{"compound": "Cu3 La2 Pt1", "space_group": "#44", "method": "PBEsol", "net spin moment [μB per atom]": 0.0}
{"compound": "Mg1 Ni2 O3", "space_group": "#164", "method": "r2SCAN+U", "net spin moment [μB per atom]": 0.0}
{"compound": "FeVO4", "space_group": "Cc", "method": "r2SCANh", "net spin moment [μB per atom]": 0.0}
{"compound": "Ag1 Ga1 O5 Si1", "space_group": "#7", "method": "r2SCAN", "remark": "the magnetic order is undecided", "net spin moment [μB per atom]": 0.1}
{"compound": "Al3 Co1 Na1 Ni1 Si1", "space_group": "#129", "method": "r2SCAN", "net spin moment [μB per atom]": 0.0}
{"compound": "Cu3 Mn1 Na1 S4", "space_group": "#215", "method": "r2SCAN", "net spin moment [μB per atom]": 0.3}
{"compound": "WCo3Cu2", "space_group": "P4/mmm", "method": "r2SCAN", "remark": "doubtful: it relaxed to a cell whose proportions differ from the given one's by over 8%", "net spin moment [μB per atom]": 0.9}
{"compound": "Al2 Mn1 Sn1", "space_group": "#1", "method": "r2SCAN", "net spin moment [μB per atom]": 0.0}
{"compound": "PdV2Te6", "space_group": "C2/m", "system": "sheet, 1 layer", "method": "r2SCAN+D3(BJ)", "net spin moment [μB per atom]": 0.3}
{"compound": "Co1 Cr3", "space_group": "#223", "method": "r2SCAN", "net spin moment [μB per atom]": 0.7}
{"compound": "Al1 Co1 Pt1 Rh1", "space_group": "#47", "system": "parallel spin alignment", "method": "r2SCAN", "remark": "doubtful: it relaxed to a cell whose proportions differ from the given one's by over 8%", "net spin moment [μB per atom]": 0.7}
{"compound": "Co1 Ga1 Zn2", "space_group": "#59", "method": "r2SCAN", "net spin moment [μB per atom]": 0.0}
{"compound": "K3 O9 Pd1 Pu2", "space_group": "#164", "method": "r2SCAN", "net spin moment [μB per atom]": 0.3}
{"compound": "Mn4NO", "space_group": "I41md", "method": "r2SCAN", "remark": "not the ground state; doubtful: it relaxed to a cell whose proportions differ from the given one's by over 8%", "net spin moment [μB per atom]": 2.5}
{"compound": "Hf1 In4 Sc3", "space_group": "#51", "method": "r2SCAN", "net spin moment [μB per atom]": 0.3}
{"compound": "Ca2MnRh4Ge3", "space_group": "P-4m2", "method": "r2SCAN", "net spin moment [μB per atom]": 0.0}